* ScNiPdSn (Fm-3m, No. 225), random alloy: r2SCAN mean separation between nearest-neighbor scandium and nickel atoms 2.75 Å, mean separation between nearest-neighbor scandium and palladium atoms 2.78 Å, mean separation between nearest-neighbor nickel and tin atoms 2.73 Å, mean separation between nearest-neighbor palladium and tin atoms 2.80 Å